First-principles data

the tantalum tungsten molybdenum nitride Ta2WMo3N2 (No. 99) was studied in r2SCAN, where its net magnetic moment equals 0.00 μB per formula unit.

Within PBEsol, the calcium zinc gallium germanide CaZn2Ga2Ge2 (No. 164) is found to have a magnetic moment of 0.00 μB/formula unit.

CuBe2O2F (No. 166) was studied in r2SCAN, where its net moment equals 0.00 μB/formula unit.

Within r2SCAN+rVV10, KAg2BS3 (No. 36) is found to have a magnetic moment of 0.00 μB per formula unit.

Ni3(BO3)2 (Pnnm) was studied in r2SCAN, where its magnetic moment equals 0.00 μB/formula unit.

the niobium nickel silicide NbNiSi (No. 62) was studied in r2SCAN, where its total spin moment equals 0.00 μB/formula unit.

the manganese phosphide Mn3P (No. 63) was studied in r2SCAN, where its total magnetic moment equals 0.00 μB per formula unit.

the niobium silicide Nb6Si (No. 166) was studied in r2SCAN, where its net moment equals 0.00 μB/formula unit.

Within r2SCAN+U+rVV10, MnO(OH)2 (No. 8) is found to have a total magnetic moment per formula unit of 0.00 μB.

the holmium tungsten oxide Ho6WO12 (No. 148) was studied in r2SCAN (remark: 4f moments left out), where its net magnetic moment equals 0.00 μB per formula unit.

Cu2V4O9 (P-3c1) was studied in r2SCAN (remark: another spin order may be lower), where its magnetic moment per formula unit equals 4.00 μB.

Within r2SCAN+rVV10, the thallium cadmium selenide Tl2CdSe2 (No. 72) is found to have a magnetic moment of 0.00 μB/formula unit.

HfTiN2I2 (P2/c) was studied in rev-vdW-DF2, where its total magnetic moment per formula unit equals 0.00 μB.

Within vdW-DF3-opt2, the mercury gallium selenide HgGa2Se2 (No. 166) is found to have a magnetic moment of 0.00 μB/formula unit.

PbSb2O6-type NiSb2O6 was studied in PBEsol (remark: other calculations of this phase find no net moment), where its total magnetic moment equals 2.00 μB/formula unit.

the sodium dysprosium oxide NaDyO2 (No. 15) was studied in r2SCAN (remark: 4f moments left out), where its total spin moment equals 0.00 μB per formula unit.